Simulation summary

Task: estimate the DFT-r2SCAN result for Pt2Ag3Au4 (C2/m, no. 12) (remark: metallic, and in good metals electrons carry most of the heat).
Answer: Pugh's ratio B/G 4.31, longitudinal wave velocity 3.51 km/s, shear wave velocity 1.48 km/s, Debye-averaged speed of sound 1.67 km/s, θ_Debye 194 K and lower limit of lattice thermal conductivity 0.55 W/m·K

Q: What does DFT-r2SCAN give for Sc3Ru2Sn (P4/mmm) (remark: metallic, and in good metals electrons carry most of the heat)?
A: The Pugh's ratio B/G is 2.15, the longitudinal wave velocity is 5.29 km/s, the shear wave velocity is 2.84 km/s, the Debye-averaged speed of sound is 3.17 km/s, the θ_Debye is 358 K and the lower limit of lattice thermal conductivity is 0.88 W/m·K.

Q: What does DFT-r2SCAN give for HfZrIrCu (F-43m, no. 216) (remark: metallic, and in good metals electrons carry most of the heat)?
A: The Pugh's ratio B/G is 4.02, the longitudinal wave velocity is 4.27 km/s, the shear wave velocity is 1.85 km/s, the Debye-averaged speed of sound is 2.09 km/s, the θ_Debye is 240 K and the lower limit of lattice thermal conductivity is 0.66 W/m·K.

Task: estimate the DFT-r2SCAN result for Ti4AuC2P (P-6m2, no. 187) (remark: metallic, and in good metals electrons carry most of the heat).
Answer: Pugh's ratio B/G 2.20, longitudinal wave velocity 6.44 km/s, shear wave velocity 3.43 km/s, Debye-averaged speed of sound 3.83 km/s, θ_Debye 482 K and lower limit of lattice thermal conductivity 1.3 W/m·K

Task: estimate the DFT-r2SCAN result for LaZnAlGe2 (P3m1, no. 156) (remark: metallic, and in good metals electrons carry most of the heat).
Answer: Pugh's ratio B/G 2.04, longitudinal wave velocity 4.65 km/s, shear wave velocity 2.53 km/s, Debye-averaged speed of sound 2.83 km/s, θ_Debye 299 K and lower limit of lattice thermal conductivity 0.68 W/m·K

Q: What does DFT-r2SCAN give for Co3RuAl4 (P4/mmm, no. 123) (remark: metallic, and in good metals electrons carry most of the heat)?
A: The Pugh's ratio B/G is 1.40, the longitudinal wave velocity is 7.27 km/s, the shear wave velocity is 4.40 km/s, the Debye-averaged speed of sound is 4.86 km/s, the θ_Debye is 634 K and the lower limit of lattice thermal conductivity is 1.7 W/m·K.

Q: What does r²SCAN+rVV10 give for AgAuCl4 (C2/c)?
A: The Pugh's ratio B/G is 3.07, the longitudinal wave velocity is 2.36 km/s, the shear wave velocity is 1.13 km/s, the Debye-averaged speed of sound is 1.27 km/s, the θ_Debye is 131 K and the lower limit of lattice thermal conductivity is 0.31 W/m·K.

Task: estimate the r²SCAN+rVV10 result for Ag2MgP2S6 (C2/c, no. 15).
Answer: Pugh's ratio B/G 2.24, longitudinal wave velocity 4.26 km/s, shear wave velocity 2.25 km/s, Debye-averaged speed of sound 2.52 km/s, θ_Debye 273 K and lower limit of lattice thermal conductivity 0.65 W/m·K